compound & symmetry & theory & elastic stiffness constant C$_{46}$ [GPa] \\
\hline
monoclinic K$_2$CrH$_2$F$_8$ & P2$_1$/c & r2SCAN+U & 1.4 \\